Calculated properties

| Crystal | Symmetry | Theory | Transport spin polarization for the optimal current direction [%] | Maximum altermagnetic spin splitting [eV] | Average altermagnetic spin splitting [eV] | Altermagnetic (AM) stabilisation energy ΔE = min(E_non-AM) − min(EAM) [meV per magnetic atom] |
|---|---|---|---|---|---|---|
| Fe3GeN | I4/mcm | DFT-r2SCAN | 0.0 | 0.00 | 0.000 | -51.9 |
| TiF3 (titanium trifluoride) | C2/c, monoclinic | r2SCAN+U | 0.0 | 0.00 | 0.000 | -11.2 |
| MnTaO3F | P2_1, monoclinic | r2SCAN+U | 0.0 | 0.00 | 0.000 | -1.1 |
| V2SCl3 | C2/c, monoclinic | r2SCAN+U+rVV10 | 0.0 | 0.00 | 0.000 | -25.1 |